DFT results

CaSc3Ag4 intermetallic [No. 123] by DFT (r2SCAN) => ratio of absorption cross-section to particle volume for a small sphere suspended in water at wavelengths of 400 to 700 nm 32 μm²/μm³, ratio of absorption cross-section to particle volume for a small sphere suspended in water at wavelengths of 700 to 1350 nm 10 μm²/μm³
barium indium arsenide Ba3In2As4 [No. 15], T = 300 K by r2SCAN+rVV10 => 50% quantile of the κ_L-weighted phonon frequency distribution 27 1/cm, 90% quantile of the κ_L-weighted phonon frequency distribution 79 1/cm
KAsOF4 [No. 14] by DFT (r2SCAN) => conduction-band effective mass at 9° from the c axis 0.76 m_e, effective electron mass in the b direction 0.85 m_e, effective electron mass at 9° to the a* axis 0.99 m_e
HfAuCuIn intermetallic [No. 216], (110)-oriented surface, 9.2 Å thick film by DFT (r2SCAN) => mean nearest-neighbor separation 2.771 Å, vertical distance between the film's topmost and bottommost nuclei 7.570 Å, separation of the closest pair of atoms 2.701 Å
Ga2In2Te5Se [Cm] by r2SCAN+D3(BJ) (remark: without LO-TO splitting) => highest Γ-point phonon frequency 249 1/cm
MnP-type molybdenum monoarsenide [No. 62] by DFT (r2SCAN) => net spin moment 0.0 μB/atom
magnesium arsenide MgAs2 [No. 98], p-type carriers by r2SCAN + SOC => S at carrier concentration 1e+18 cm⁻³ and T = 600 K 492 μV K⁻¹, S at carrier concentration 1e+19 cm⁻³ and T = 600 K 299 μV K⁻¹, S at carrier concentration 1e+20 cm⁻³ and T = 600 K 139 μV K⁻¹, S at carrier concentration 1e+21 cm⁻³ and T = 600 K 96 μV K⁻¹
magnesium manganese selenide MgMn5Se6 [No. 12], T = 300 K by DFT (r2SCAN) => 50% quantile of the κ_L-weighted phonon frequency distribution for a 100 nm grain size 68 1/cm, 90% quantile of the κ_L-weighted phonon frequency distribution for a 100 nm grain size 132 1/cm